Within hybrid DFT (HSE06), the inner-shell 2p3/2 electrons of Mg atoms in Mg$_3$O$_8$V$_2$ (Cmce, #64) is found to have a binding energy relative to the valence band maximum of 46.71 eV.